Calculated properties

r2SCAN meta-GGA predicts that calcium gold tin germanide (CaAu2SnGe) [P4/nmm] has a shear modulus of elasticity of 19.3 GPa, a modulus of elasticity in tension of 53.4 GPa, a Poisson's coefficient ν of 0.39, a ρ of 9.35 g/cc, an incompressibility K of 76.2 GPa and an A^U of 0.18.